{"formula": "In4SbSe3", "sg": "I4/mmm", "xc": "r²SCAN+rVV10", "enthalpy of formation [eV/atom]": -0.5}
{"formula": "Ag10Si4O13", "sg": "P-1, no. 2", "case": "As(Si), 2i site at (0.07, 0.97, 0.25)", "xc": "HSE06", "(+/0) level relative to the valence band maximum [eV]": 1.58, "(+/0) level's depth below the conduction band minimum [eV]": 0.05}